Simulation summary

Q: What does r2SCAN+D4+SOC give for ZnCd₂SeTe₂ [Imm2]?
A: The unit-cell volume is 364.3 Å³ and the number of formula units Z is 2.

Q: What does rev-vdW-DF2 give for NbSnPtS6 [P3m1]?
A: The unit cell volume is 182.7 Å³ and the number of atoms in the cell is 9.

Q: What does RPBE give for rocksalt tin telluride?
A: The cell volume (Z = 4) is 270.8 Å³ and the volume per atom is 33.84 Å³.

Q: What does r²SCAN give for rocksalt radium selenide [Fm3̄m]?
A: The unit cell volume is 321.0 Å³, the number of formula units Z is 4 and the volume per atom is 40.13 Å³.